PET-MAD-S 1.6 (machine-learned potential) predicts that HgPb₂Se₃ (P3̄m1) has a unit-cell volume of 165.3 Å³ and a number of atoms in the cell of 6.
DFT (LDA) predicts that AlHg₂AgSe₄ (I4̄2m) has a unit-cell volume (16 atoms) of 415.8 Å³ and a volume per atom of 25.99 Å³.
BEEF-vdW predicts that EuRh2 (Fd-3m) has a volume of the unit cell of 456.3 Å³ and a number of formula units Z of 8.
DFT-r2SCAN gives PbCdBaSrTe₄ (P1̄) a volume of the conventional unit cell of 583.7 Å³ and a number of formula units Z of 2.